formula & symmetry & functional & result \\
\hline
tetragonal DyRh2PtB & No. 123 & DFT (PBEsol) & unit cell volume 73.15 Å³; number of atoms in the cell 5; volume per atom 14.63 Å³ \\
orthorhombic Tl5Sn3 & No. 63 & DFT (r2SCAN) & unit cell volume 1039 Å³; number of atoms in the cell 32; volume per atom 32.46 Å³ \\
FePt2Ni & P4/mmm & MACE-MPA-0 (machine-learned potential) & volume of the conventional unit cell (Z = 1) 55.34 Å³ \\
HP3-SiS2 & - & DFT (r2SCAN) & conventional cell volume 267.4 Å³; number of formula units Z 4 \\
tetragonal IrO2 & No. 136 & r2SCAN+rVV10 & unit cell volume 63.18 Å³; number of formula units Z 2 \\
tetragonal In4GaAs5 & No. 82 & hybrid DFT (HSE06) & cell volume 545.2 Å³; number of formula units Z 2; volume per atom 27.26 Å³ \\
beta-MoSi2 & - & DFT (LDA) & volume of the unit cell 117.1 Å³; number of atoms in the cell 9 \\
orthorhombic Rb3(CO3)2 & No. 58 & DFT (r2SCAN) & cell volume V 427.5 Å³; number of formula units Z 2 \\